Crystal  Space group  Method  Total magnetic moment per atom [μB per atom]
Sr3Ag2Fe2O5S2  I4/mmm, tetragonal  DFT (r2SCAN)  0.00
Sc3Ti  Imm2, orthorhombic  DFT (r2SCAN)  0.00